DFT results

PBEsol gives KCuO2 (space group C2/m) an average distance from the K site to its 6 nearest neighbors of 2.669 Å.